Simulation summary

[r²SCAN] Ti2NiZn3 (P6/mmm): spectral extent of optical hyperbolicity = 0.00 eV, average interband ε₂ between 800 and 2500 nm = 37
[HSE06] a-Al2SiO5, electrons trapped by the film itself, average over sites (remark: this method missed its lab check; a learned potential made the glass; HSE06 spreads holes too much in silica; only 2 of 6 sites gave a value): vertical defect level above Ev, charge state -1 to -2 = 6.82 eV, vertical charge transition level below the CBM, charge -1 to -2 = -1.19 eV
[r2SCAN+rVV10] Immm V3B4(001) on Fm-3m SnF3(100) (remark: this method failed a lab check: work of separation): W_sep = 2.25 J/m2
[r²SCAN] Ca2Ag3GaGe4 (P-4m2): Drude plasma frequency = 4.58 eV, Fermi-surface rms average of vF = 8.07 ×10⁵ m/s, ρ·λ = 20.1 ×10⁻¹⁶ Ω m², minimum plasma energy ħω_p = 1.73 eV, highest plasma frequency ωp in any direction = 5.48 eV, ρλ product along the best axis = 14.3 ×10⁻¹⁶ Ω m²
[PBEsol] Ba6Ni5O15 (R32), at 9 GPa: largest atomic spin magnetic moment = 1.459 μB
[r²SCAN] BaMgAgGa (R3m), +3.6% strain along the [0001] axis, no transverse cell relaxation (remark: doubtful): E_strain = 6.236 meV/atom
[HSE06] Hf2CdN (Cmcm) (remark: without LO-TO splitting): ω_max(Γ) = 557 cm^-1
[HSE06] RuRhPtAl3 (Amm2), neutral Rh antisite on the Pt site, 24-atom supercell, elemental reference states (remark: doubtful: it includes the strain energy of another functional's geometry): defect formation enthalpy ΔHf = -0.34 eV
[HSE03] Fe3GaSi2 (P6/mmm), (0001) in-plane biaxial strain of -1.6%: calculated band-gap energy = 0.00 eV
[r²SCAN] Pr4Te3I (I4/mmm): B0 = 57 GPa
[r²SCAN] Cs2AlGaF8 (I4/mmm): electron effective mass m* = 0.56 m_e
[r²SCAN] AgCuHgGeS4 (I-4), carriers: holes, per-atom: 0.05: r2SCAN superconducting transition temperature at a doping of 0.05 holes per atom = 0.0 K, anisotropic Tc at a doping of 0.05 holes per atom (r2SCAN) = 0.0 K, r2SCAN electron-phonon coupling constant λ at a doping of 0.05 holes per atom = 0.224, logarithmic average phonon frequency ω_log at 0.05 holes per atom in r2SCAN = 10.4 meV
[r²SCAN] Mo3N4 (Pnnm): E_f = -0.55 eV per atom
[r²SCAN] Hf2MnPt (P4/mmm): lightness in the CIE L*a*b* color space = 77, color coordinate a* = 0.00, CIELAB b* = -1, C*ab = 1
[HSE06 + SOC] thortveitite-type Ca2As2O7, electrons in the conduction band: thermoelectric power at 300 K and a carrier density of 1e+18 cm⁻³ = -407 μV/K, thermoelectric power at 300 K and a carrier density of 1e+19 cm⁻³ = -216 μV/K, thermoelectric power at 300 K and a carrier density of 1e+20 cm⁻³ = -70 μV/K
[r2SCAN+rVV10, corrected for spin-orbit coupling] MgTe2O5 (Pbcn): E_f = -1.64 eV per atom